rev-vdW-DF2 run on CdHg2ZnTe4 (Amm2) finished: cell volume = 542.6 Å³, number of atoms in the cell = 16, volume per atom = 33.91 Å³
SevenNet-l3i5 (machine-learned potential) run on Zn₂AlMg₅ (Amm2, orthorhombic) finished: cell volume (Z = 2) = 312.4 Å³, volume per atom = 19.52 Å³
MACE-MPA-0 (machine-learned potential) run on InAuCs₂Br₆ (I4/mmm, tetragonal) finished: cell volume = 776.6 Å³, number of formula units Z = 2, volume per atom = 38.83 Å³
r2SCAN run on PbCuZn7Co15S32 (R3m) finished: cell volume (hexagonal axes) = 2695 Å³, number of formula units Z = 3, volume per atom = 16.04 Å³